Computed values

Crystal & Symmetry & Functional & Mass of sulfur liberated in step 1 relative to initial sample mass [%] \\
\hline
K$_{2}$MgSc$_{2}$S$_{5}$ & R3m, #160 & r2SCAN+rVV10 & 9.1 \\